formula	symmetry	functional	remark	result
CsF₆TiV	Imma, #74	r²SCAN	-	cell volume V 587.2 Å³; number of formula units Z 4
AlIn₂N₃	Cmc2₁, #36	GGA-PBEsol	-	conventional cell volume 325.5 Å³; number of formula units Z 4; volume per atom 13.56 Å³
FeSbS	P21/c	PET-OMAD-S (machine-learned potential)	-	unit cell volume 191.6 Å³; number of formula units Z 4
Au₄Pd₃	Immm, #71	EAM (force field)	-	volume of the conventional unit cell 223.9 Å³; number of formula units Z 2; volume per atom 16.00 Å³
F₄KMo	C2/m, #12	r²SCAN	-	cell volume V (24 atoms) 408.5 Å³; volume per atom 17.02 Å³
Cl₅IIn₄Na₂	C2/m, #12	GGA-PBEsol	-	cell volume (24 atoms) 686.2 Å³
Ca2SSe	R-3m	WC	-	unit cell volume (hexagonal axes) 286.3 Å³; number of atoms in the cell 12
La2Ni4GeSb3	P-4m2	GGA-PBEsol	-	volume of the unit cell 188.6 Å³; number of atoms in the cell 10; volume per atom 18.86 Å³
CuNbO₃	C2, #5	r²SCAN	-	volume of the unit cell (40 atoms) 560.0 Å³
NaNbO3	Pm-3m	LDA	-	cell volume 60.06 Å³; number of formula units Z 1; volume per atom 12.01 Å³
N₇Sc₆Y	I4/mmm, #139	r2SCAN+SOC	-	volume of the unit cell (Z = 2) 333.3 Å³
CuInO₃SeSr₂	P4/nmm, #129	HISS+SOC	-	conventional cell volume 267.1 Å³; number of formula units Z 2
Fe₃GaGe₂	P6/mmm, #191	r²SCAN	-	cell volume (Z = 1) 87.54 Å³; volume per atom 14.59 Å³
Cs₂S₆Sm₂Zr	C2/m, #12	r2SCAN+rVV10	-	cell volume V 672.3 Å³; number of formula units Z 2
NbPt₄V₃	I4/mmm, #139	SevenNet-0 (machine-learned potential)	-	volume of the unit cell 241.4 Å³; number of atoms in the cell 16
CdS₂Zn	Pm, #6	HSE06	-	unit cell volume 361.4 Å³; number of formula units Z 4
ReS₄Sn	P6̄m2, #187	vdW-DF-C09	-	volume of the conventional unit cell 116.2 Å³; number of atoms in the cell 6
HfTiNi2Si2	Amm2	GGA-PBEsol	-	unit cell volume 169.9 Å³; number of formula units Z 2
Hf₃S₉SeZr₂	Cm, #8	r2SCAN+D3(BJ)	-	volume of the conventional unit cell 685.1 Å³; number of formula units Z 2; volume per atom 22.84 Å³
CaZrO2Se	Amm2	CHGNet 0.3.0 (machine-learned potential)	-	unit cell volume (10 atoms) 186.5 Å³
Cr₂Li₃S₆Ti	C2/m, #12	r²SCAN	-	cell volume V (24 atoms) 383.8 Å³
InAlO3	P63/mmc	GGA-PBEsol	-	unit cell volume 108.8 Å³; number of atoms in the cell 10; volume per atom 10.88 Å³
Pd₂SnZr	Fm3̄m, #225	LDA	-	unit cell volume 275.1 Å³; number of formula units Z 4
AuBaIn₃	I4mm, #107	r²SCAN	-	unit-cell volume (Z = 2) 278.5 Å³
HIPt₂Sb₂Sr₃	R3m, #160	r2SCAN+rVV10	-	unit cell volume (hexagonal axes) 720.6 Å³; number of atoms in the cell 27; volume per atom 26.69 Å³
CrMnO₆Sr₂	P4/mmm, #123	r2SCAN+U	-	volume of the unit cell (Z = 2) 221.4 Å³
NiPtTe2	R3m	r2SCAN+rVV10	-	volume of the unit cell (hexagonal axes, Z = 3) 256.2 Å³
LiNaO₂	P6̄m2, #187	CAM-B3LYP	-	volume of the conventional unit cell (4 atoms) 43.36 Å³
LaSe₈Ti₄	R3̄m, #166	r²SCAN	-	unit cell volume (hexagonal axes) 978.1 Å³; number of atoms in the cell 39
K₂NiO₃	Cmcm, #63	r2SCAN+U	-	unit cell volume (Z = 4) 388.3 Å³
BeF2	Ia-3d	r2SCAN0	-	volume of the unit cell (Z = 24) 906.5 Å³; volume per atom 12.59 Å³
Al₄Co₅Ti	P4/mmm, #123	r²SCAN	doubtful	cell volume V (Z = 1) 117.4 Å³; volume per atom 11.74 Å³